Simulation summary

| compound | space group | functional | result |
|---|---|---|---|
| Cs3CoBr5 | I4/mcm | r²SCAN+U+rVV10 | magnetization 0.10 T |
| Rb₃Cu₂FeCl₉ | P3̄m1 | r²SCAN+U | magnetization 0.13 T; spin polarization ratio at the Fermi level 100 % |
| CuMnCr₄S₈ | F4̄3m | r2SCAN | magnetization 0.75 T; spin polarization ratio at the Fermi level 100 % |
| Na₅CeS₄ | Immm | r²SCAN+rVV10 | magnetization 0.047 T |
| Co2Ni5Pt | Pbam | r2SCAN | magnetization 1.03 T; spin polarization ratio at the Fermi level -71 % |
| CaTaWO₆ | P4₂nm | r²SCAN+U | magnetization 0.10 T |
| Pd12Ag3Ge | P4/mmm | r2SCAN | magnetization 0.033 T; spin polarization ratio at the Fermi level -7 % |
| Ni₂Ge₃S₃ | R3̄ | r2SCAN | magnetization 0.13 T; spin polarization ratio at the Fermi level -46 % |